First-principles data

formula	space group	case	method	surface energy γ [J m⁻²]
HfOsGe	P-62m, hexagonal	(10-11) facet	r2SCAN	2.2